First-principles data

Li6SbAs (space group P4/mmm, No. 123)
functional: r2SCAN meta-GGA
alloy formation enthalpy from the Fm-3m parent compounds Li3Sb and Li3As: 12.09 meV atom⁻¹